First-principles data

Within r²SCAN with HSE06 band edges, $\mathrm{Ca_{i}}$ in orthorhombic CaGa$_{2}$O$_{4}$ (space group Pna2$_{1}$) (growth conditions most conducive to defect formation) (remark: further charges may be stable) is found to have a formation energy with Fermi level in mid gap of 0.49 eV.